Calculated properties

With r²SCAN+rVV10, we obtain for C16H10ClN3O2Zn (P21/m) an elastic stiffness constant C46 of -5.1 GPa. Calculations on tetragonal LaSc2Ag (P4mm, no. 99) with DFT (r2SCAN) yield an electric field gradient (EFG) Vzz at lanthanum nuclei of -18.2 ×10²¹ V/m², a ηQ(La) of 0.00, a magnitude of the La quadrupole coupling constant of 90.9 MHz, a La NQR frequency ν_NQR (highest line) of 19.5 MHz, an electric field gradient (EFG) Vzz at silver nuclei of -7.23 ×10²¹ V/m² and a ηQ(Ag) of 0.00.